DFT results

r2SCAN with spin–orbit coupling gives Sr(ClO2)2 (Ccce) a valence-band spin splitting of 0.00 meV, a spin-splitting coefficient α<sub>VB</sub> of 0.00 eV Å, a conduction band spin-splitting energy of 0.00 meV and a SOC-induced spin-splitting parameter α (conduction band) of 0.00 eV Å.
r2SCAN with spin–orbit coupling predicts that Ca<sub>3</sub>SbN (P6<sub>3</sub>/mmc, no. 194) has a valence-band spin splitting of 0.00 meV, a spin-splitting coefficient α<sub>VB</sub> of 0.00 eV Å, a conduction band spin-splitting energy of 0.00 meV and a SOC-induced spin-splitting parameter α (conduction band) of 0.00 eV Å.
r2SCAN with spin–orbit coupling gives potassium zirconium fluoride (K<sub>2</sub>ZrF<sub>6</sub>) (Cmcm, no. 63) a valence-band spin splitting of 0.00 meV, a spin-splitting coefficient α<sub>VB</sub> of 0.00 eV Å, a conduction band spin-splitting energy of 0.00 meV and a SOC-induced spin-splitting parameter α (conduction band) of 0.00 eV Å.
r2SCAN with spin–orbit coupling gives HgCs<sub>2</sub>Te<sub>2</sub> (I4/mmm, no. 139) a valence-band spin splitting of 0.00 meV, a spin-splitting coefficient α<sub>VB</sub> of 0.00 eV Å, a conduction band spin-splitting energy of 0.00 meV and a SOC-induced spin-splitting parameter α (conduction band) of 0.00 eV Å.
r2SCAN with spin–orbit coupling predicts that spinel In<sub>5</sub>AgS<sub>8</sub> has a valence-band spin splitting of 11 meV and a conduction band spin-splitting energy of 0.00 meV.
r2SCAN with spin–orbit coupling predicts that InNaSe<sub>2</sub> (R-3m, no. 166) has a valence-band spin splitting of 0.00 meV, a spin-splitting coefficient α<sub>VB</sub> of 0.00 eV Å, a conduction band spin-splitting energy of 0.00 meV and a SOC-induced spin-splitting parameter α (conduction band) of 0.00 eV Å.
r2SCAN with spin–orbit coupling gives H<sub>2</sub>Cl<sub>6</sub>Se (C2/c, no. 15) a valence-band spin splitting of 0.00 meV, a spin-splitting coefficient α<sub>VB</sub> of 0.00 eV Å, a conduction band spin-splitting energy of 0.00 meV and a SOC-induced spin-splitting parameter α (conduction band) of 0.00 eV Å.
r2SCAN with spin–orbit coupling predicts that C<sub>19</sub>H<sub>14</sub>O<sub>2</sub> (P-1, no. 2) has a valence-band spin splitting of 0.00 meV, a spin-splitting coefficient α<sub>VB</sub> of 0.00 eV Å, a conduction band spin-splitting energy of 0.00 meV and a SOC-induced spin-splitting parameter α (conduction band) of 0.00 eV Å.
r2SCAN with spin–orbit coupling predicts that PbMo<sub>2</sub>O<sub>11</sub>Se<sub>2</sub> (P-1, no. 2) has a valence-band spin splitting of 0.00 meV, a spin-splitting coefficient α<sub>VB</sub> of 0.00 eV Å, a conduction band spin-splitting energy of 0.00 meV and a SOC-induced spin-splitting parameter α (conduction band) of 0.00 eV Å.
r2SCAN with spin–orbit coupling predicts that WCaSrBaO<sub>6</sub> (P-1, no. 2) has a valence-band spin splitting of 0.00 meV, a spin-splitting coefficient α<sub>VB</sub> of 0.00 eV Å, a conduction band spin-splitting energy of 0.00 meV and a SOC-induced spin-splitting parameter α (conduction band) of 0.00 eV Å.
r2SCAN with spin–orbit coupling predicts that (NH4)2SrFe(CN)6 (P2_1/c, no. 14) has a valence-band spin splitting of 0.00 meV, a spin-splitting coefficient α<sub>VB</sub> of 0.00 eV Å, a conduction band spin-splitting energy of 0.00 meV and a SOC-induced spin-splitting parameter α (conduction band) of 0.00 eV Å.
r2SCAN with spin–orbit coupling predicts that SnPbH<sub>2</sub>Cl<sub>8</sub> (C2/m, no. 12) has a valence-band spin splitting of 0.00 meV, a spin-splitting coefficient α<sub>VB</sub> of 0.00 eV Å, a conduction band spin-splitting energy of 0.00 meV and a SOC-induced spin-splitting parameter α (conduction band) of 0.00 eV Å.